Computed values

crystal; space group; system; theory; result
cubic RhSbS; P213; -; r²SCAN; "lowest optical-branch frequency at the BZ center (negative for an imaginary mode) 112.3 cm^-1; average lattice thermal conductivity at 300 K 19.59 W/m·K; average lattice thermal conductivity of the isotopically pure crystal at 300 K 19.81 W/m·K"
trigonal ordered In0.25Ga0.75Te0.5S0.5; P3m1; at 1.5 GPa; rVV10; lowest optical-branch frequency at the BZ center (negative for an imaginary mode) 24.42 cm^-1